Simulation summary

Calculations on calcium cyanamide in R3̄m with r2SCAN yield a valence-band separation Ev1 − Ev2 of 0.00 eV.
Calculations on the (100) surface of KBiP2S7 in P21/c (ending in KS2 over S, from the bulk band edges) with r2SCAN+rVV10 yield a surface ionization potential of 5.75 eV.
With r2SCAN, we obtain for the (1 1 2) surface of ordered MgSe₀.₂S₀.₈ in I4/mmm (terminated by a half-occupied layer of MgSe, with MgS beneath, from the bulk band edges) a surface ionization potential of 5.56 eV.
Calculations on C12H10N2O5Pb in Cc with r2SCAN+rVV10 yield a per-atom electron population of the occupied Pb(6p) states of 0.9, a centre of gravity of the occupied Pb 6p states with respect to the top of the valence band of -2.86 eV, a per-atom electron population of the occupied C(2p) states of 2.7, a centre of gravity of the occupied C 2p states with respect to the top of the valence band of -4.98 eV, a per-atom electron population of the occupied O(2p) states of 4.8 and a centre of gravity of the occupied O 2p states with respect to the top of the valence band of -3.06 eV.